{"formula": "Fe₆Co₂PdNi₃", "sg": "P2/m", "case": "neutral antisite nickel on the iron sublattice (next to 3 Co, 4 Fe, 3 Ni and 2 Pd), 24-atom supercell", "xc": "DFT (PBEsol)", "density of electronic states g(E) within roughly 0.4 eV on either side of the Fermi level [states/eV per atom]": 0.970, "net spin magnetization integrated over the cell [μB]": 39.98, "highest spin moment of any atom [μB]": 2.703}
{"formula": "Zr4NbN5", "sg": "R-3m", "case": "neutral C interstitial, 30-atom cell", "xc": "r2SCAN meta-GGA", "density of electronic states g(E) within roughly 0.4 eV on either side of the Fermi level [states/eV per atom]": 0.292}
{"formula": "Co₂AgSn", "sg": "P4/mmm", "xc": "MS0", "density of electronic states g(E) within roughly 0.4 eV on either side of the Fermi level [states/eV per atom]": 0.612, "spin polarization near the Fermi level [%]": -40.97, "highest spin moment of any atom [μB]": 1.516}
{"formula": "6H-BaRuO3", "sg": "P63/mmc", "case": "H substituting for O (site 1 of 2), 1 in 18", "xc": "HSE06 hybrid DFT", "density of electronic states g(E) within roughly 0.4 eV on either side of the Fermi level [states/eV per atom]": 0.273}
{"formula": "Mn₂ReAl₅", "sg": "Amm2", "xc": "AM05", "density of electronic states g(E) within roughly 0.4 eV on either side of the Fermi level [states/eV per atom]": 0.584, "spin polarization near the Fermi level [%]": -8.50, "highest spin moment of any atom [μB]": 2.401}
{"formula": "Au₈AgSn₂", "sg": "C2/m", "xc": "r2SCAN meta-GGA", "density of electronic states g(E) within roughly 0.4 eV on either side of the Fermi level [states/eV per atom]": 0.270}
{"formula": "aluminium", "sg": "P4₁32", "case": "zinc on a lattice site (site 1 of 2), 1 in every 40 substituted", "xc": "optB86b-vdW", "remark": "doubtful", "density of electronic states g(E) within roughly 0.4 eV on either side of the Fermi level [states/eV per atom]": 0.389}
{"formula": "Au3AlSbP", "sg": "P21/m", "xc": "r2SCAN meta-GGA", "density of electronic states g(E) within roughly 0.4 eV on either side of the Fermi level [states/eV per atom]": 0.326}